Simulation summary

When rhombohedral S3SeSn2 (#166) is calculated with LDA, the conventional cell volume (hexagonal axes, 36 atoms) is 833.1 Å³.

We ran MACE-MPA-0 (machine-learned potential) on trigonal Mg2O4Si (#164) and found that its cell volume is 152.4 Å³ and its number of atoms in the cell is 14.